Computed values

According to r²SCAN+rVV10, NaAu3S2 (space group Ibam) has a unit-cell volume of 539.5 Å³ and a number of formula units Z of 4.